Simulation summary

formula; space group; theory; remark; net magnetic moment [μB per formula unit]
PdCu₇Sb₈F₄₈; C2/m, monoclinic; r²SCAN; the magnetic order is undecided; 0.27
ruthenium ditelluride (RuTe₂); Pa-3, cubic; r²SCAN+rVV10; -; 0.00
Fe₂MgKCl₈; C2/m, monoclinic; r²SCAN+U+rVV10; -; 9.0
AlNb₂Ti; Fm-3m, cubic; r²SCAN; -; 1.74
MnFe3Co; I4mm; HSE; another spin order may be lower; 13.96
Ni₃Bi₂Sr₂O₁₂; P312, trigonal; r²SCAN; -; 0.00
CoFeYSi₂; I-4m2, tetragonal; r²SCAN; -; 0.22
Y₄Ba₃O₉; R-3c, rhombohedral; r²SCAN; -; 0.00